GGA-PBEsol predicts that CuCrO4 (Cmcm) has a conventional cell volume (Z = 4) of 275.8 Å³.
r²SCAN gives KBe2F5 (#157) a conventional cell volume of 98.80 Å³ and a number of formula units Z of 1.
HSE gives TaCoRh (#12) a conventional cell volume of 163.5 Å³, a number of formula units Z of 4 and a volume per atom of 13.62 Å³.
r²SCAN predicts that ZrTaC (#62) has a conventional cell volume (12 atoms) of 184.1 Å³.
PET-OMat-S (machine-learned potential) gives NpAsS (#129) a conventional cell volume (Z = 2) of 120.8 Å³.
PET-MAD-S 1.6 (machine-learned potential) predicts that TiTa (#65) (remark: doubtful: it relaxed to a cell whose proportions differ from the given one's by over 8%) has a conventional cell volume (4 atoms) of 70.56 Å³ and a volume per atom of 17.64 Å³.
GGA-PBEsol gives LaMn2Ga2C (#123) a conventional cell volume of 86.73 Å³, a number of atoms in the cell of 6 and a volume per atom of 14.46 Å³.
MACE-MPA-0 (machine-learned potential) gives CuCo2Ni2 (C2/m) a conventional cell volume (Z = 2) of 111.5 Å³.
GGA-PBEsol predicts that Mn2Ir4TlAl (#123) (remark: not the ground state) has a conventional cell volume (8 atoms) of 115.2 Å³.
r2SCAN+U predicts that Fe2CrO6 (#5) has a conventional cell volume of 292.7 Å³, a number of atoms in the cell of 18 and a volume per atom of 16.26 Å³.
GGA-PBE predicts that GeBi2S2Te2 (#119) has a conventional cell volume (14 atoms) of 400.5 Å³.
r2SCAN+rVV10 gives CsCu4Se3 (#123) a conventional cell volume (8 atoms) of 164.6 Å³ and a volume per atom of 20.57 Å³.
r²SCAN gives SrCaY2O8 (#8) a conventional cell volume of 338.9 Å³ and a number of formula units Z of 2.
PET-OMAD-S (machine-learned potential) gives In4AlSb5 (#160) a conventional cell volume (hexagonal axes) of 1004 Å³ and a number of formula units Z of 3.
r²SCAN gives LuAl (#221) a conventional cell volume of 42.60 Å³ and a number of atoms in the cell of 2.
r²SCAN predicts that aluminum phosphide (#107) has a conventional cell volume of 70.19 Å³ and a number of atoms in the cell of 4.
MS2 predicts that Hf5Mg (P4/mmm) has a conventional cell volume (6 atoms) of 130.3 Å³.
r²SCAN predicts that CuHfZrS4 (#74) has a conventional cell volume of 556.6 Å³, a number of atoms in the cell of 28 and a volume per atom of 19.88 Å³.
PET-OMat-S (machine-learned potential) predicts that silver thiophosphate (#31) has a conventional cell volume (16 atoms) of 352.1 Å³.
BEEF-vdW predicts that NaAc2FeSe6 (#225) has a conventional cell volume of 1018 Å³ and a number of atoms in the cell of 40.
HSE gives Fe3Ni5 (P2/m) a conventional cell volume (Z = 1) of 92.79 Å³.
r²SCAN predicts that calcium zinc oxysulfide (#186) has a conventional cell volume (Z = 2) of 138.1 Å³.
PET-MAD-S 1.6 (machine-learned potential) gives Sc2YAl3N6 (P3m1) a conventional cell volume (Z = 1) of 123.5 Å³ and a volume per atom of 10.29 Å³.
SevenNet-l3i5 (machine-learned potential) predicts that InLiO (#123) has a conventional cell volume (Z = 1) of 40.37 Å³.